SrIr$_2$P$_2$ (#154) | r²SCAN+rVV10 | modulus of elasticity in shear: 60 GPa | tensile modulus: 159 GPa
SrCuCrS$_3$ (#63) | r²SCAN | modulus of elasticity in shear: 41.3 GPa | tensile modulus: 104 GPa | Poisson's coefficient ν: 0.26 | mass per unit volume: 4.44 g/cm^3 | incompressibility K: 71.0 GPa | A^U: 0.52
Nb$_2$VMo$_3$ (#123) | r²SCAN | modulus of elasticity in shear: 67.0 GPa | tensile modulus: 183 GPa | Poisson's coefficient ν: 0.37 | mass per unit volume: 9.13 g/cm^3 | incompressibility K: 228 GPa | A^U: 1.3
Sn$_3$Te$_2$Se (#71) | r²SCAN+rVV10 | modulus of elasticity in shear: 31.1 GPa | tensile modulus: 77.0 GPa | Poisson's coefficient ν: 0.24 | mass per unit volume: 6.35 g/cm^3 | incompressibility K: 48.8 GPa | A^U: 2.4
VOF (Pmn21) | r²SCAN+U | modulus of elasticity in shear: 73 GPa | tensile modulus: 190 GPa
HfZrPt$_2$Ge$_2$ (#115) | r²SCAN | modulus of elasticity in shear: 67 GPa | tensile modulus: 177 GPa
Hf$_2$Zr$_4$Ti (#12) | r²SCAN | modulus of elasticity in shear: 34.7 GPa | tensile modulus: 92.4 GPa | Poisson's coefficient ν: 0.33 | mass per unit volume: 8.20 g/cm^3 | incompressibility K: 91.0 GPa | A^U: 1.7
Tl$_2$Mg$_3$Cl$_8$ (#166) | r²SCAN+rVV10 | modulus of elasticity in shear: 11 GPa | tensile modulus: 29 GPa
BaSi2TeO8 (C2/m) | r²SCAN | modulus of elasticity in shear: 48.2 GPa | tensile modulus: 118 GPa | Poisson's coefficient ν: 0.22 | mass per unit volume: 4.40 g/cm^3 | incompressibility K: 59.0 GPa | A^U: 1.1
CaFe2O4-type BaGd$_2$O$_4$ | r²SCAN | modulus of elasticity in shear: 57.4 GPa | tensile modulus: 148 GPa | Poisson's coefficient ν: 0.29 | mass per unit volume: 7.58 g/cm^3 | incompressibility K: 115 GPa | A^U: 0.12
Nb$_2$CS MAX phase | PBEsol | modulus of elasticity in shear: 113 GPa | tensile modulus: 289 GPa
La$_3$BiSe$_3$ (#161) | r²SCAN+rVV10 | modulus of elasticity in shear: 34 GPa | tensile modulus: 86 GPa
Ba$_3$InO (#221) | r²SCAN+rVV10 | modulus of elasticity in shear: 17.4 GPa | tensile modulus: 45.1 GPa | Poisson's coefficient ν: 0.29 | mass per unit volume: 5.49 g/cm^3 | incompressibility K: 36.2 GPa | A^U: 0.38
Lu$_2$SnC (#166) | PBEsol | modulus of elasticity in shear: 61 GPa | tensile modulus: 149 GPa
Ba$_3$(BO$_3$)As (#194) | r²SCAN+rVV10 | modulus of elasticity in shear: 31 GPa | tensile modulus: 77 GPa
ZrTcO$_4$ (#13) | r²SCAN | modulus of elasticity in shear: 75 GPa | tensile modulus: 201 GPa
Li$_2$AuBi (#62) | r²SCAN+D4 | modulus of elasticity in shear: 21 GPa | tensile modulus: 54 GPa
ScCrMn (#24) | r²SCAN | modulus of elasticity in shear: 40.0 GPa | tensile modulus: 98.9 GPa | Poisson's coefficient ν: 0.24 | mass per unit volume: 4.67 g/cm^3 | incompressibility K: 61.9 GPa | A^U: 0.96
Sr$_3$Ga$_2$O$_6$ (#139) | r²SCAN+U | modulus of elasticity in shear: 61 GPa | tensile modulus: 158 GPa
Hf$_2$Fe$_{17}$ (#194) | r²SCAN | modulus of elasticity in shear: 73 GPa | tensile modulus: 189 GPa
cubic HfIrO6Rb2 (Fm-3m, #225) | r²SCAN | modulus of elasticity in shear: 112 GPa | tensile modulus: 276 GPa
CaCr(PO$_4$)$_2$ (#12) | r²SCAN+U | modulus of elasticity in shear: 58.7 GPa | tensile modulus: 144 GPa | Poisson's coefficient ν: 0.22 | mass per unit volume: 3.34 g/cm^3 | incompressibility K: 76.3 GPa | A^U: 0.68
Sr$_2$Ca$_2$BiSbO (#107) | r²SCAN+rVV10 | modulus of elasticity in shear: 34.6 GPa | tensile modulus: 84.0 GPa | Poisson's coefficient ν: 0.21 | mass per unit volume: 5.13 g/cm^3 | incompressibility K: 48.7 GPa | A^U: 0.28
β-FeSe (#129) | r²SCAN+rVV10 | modulus of elasticity in shear: 19.1 GPa | tensile modulus: 46.9 GPa | Poisson's coefficient ν: 0.23 | mass per unit volume: 5.33 g/cm^3 | incompressibility K: 24.9 GPa | A^U: 1.7; vs expt.: density = 6.7 g/cm³ (300 K), bulk modulus = 31 GPa (high-resolution neutron powder diffraction)
BaSrCdAsP (#36) | r²SCAN+rVV10 | modulus of elasticity in shear: 27.9 GPa | tensile modulus: 69.6 GPa | Poisson's coefficient ν: 0.24 | mass per unit volume: 5.04 g/cm^3 | incompressibility K: 44.2 GPa | A^U: 0.49
CaLaNi$_2$ (#160) | r²SCAN+rVV10 | modulus of elasticity in shear: 14.6 GPa | tensile modulus: 38.9 GPa | Poisson's coefficient ν: 0.33 | mass per unit volume: 4.83 g/cm^3 | incompressibility K: 36.0 GPa | A^U: 1.9
WO(PO$_4$) (#15) | r²SCAN+U | modulus of elasticity in shear: 60.7 GPa | tensile modulus: 146 GPa | Poisson's coefficient ν: 0.20 | mass per unit volume: 5.68 g/cm^3 | incompressibility K: 49.1 GPa | A^U: 5.2
LiTiO(PO4) (Pnma) | r²SCAN | modulus of elasticity in shear: 66.0 GPa | tensile modulus: 165 GPa | Poisson's coefficient ν: 0.25 | mass per unit volume: 3.23 g/cm^3 | incompressibility K: 107 GPa | A^U: 0.50
Sm$_6$WO$_{12}$ (#148) | r²SCAN | modulus of elasticity in shear: 67.1 GPa | tensile modulus: 175 GPa
LaIr2Si2N (I4/mmm) | r²SCAN | modulus of elasticity in shear: 98.8 GPa | tensile modulus: 255 GPa | Poisson's coefficient ν: 0.29 | mass per unit volume: 10.3 g/cm^3 | incompressibility K: 201 GPa | A^U: 0.27
Na$_2$ZrSe$_3$ (#12) | r²SCAN | modulus of elasticity in shear: 25.9 GPa | tensile modulus: 63.7 GPa | Poisson's coefficient ν: 0.23 | mass per unit volume: 4.32 g/cm^3 | incompressibility K: 38.7 GPa | A^U: 0.27
TiNbMoCo (F-43m) | r²SCAN | modulus of elasticity in shear: 89.1 GPa | tensile modulus: 230 GPa | Poisson's coefficient ν: 0.29 | mass per unit volume: 8.18 g/cm^3 | incompressibility K: 186 GPa | A^U: 0.17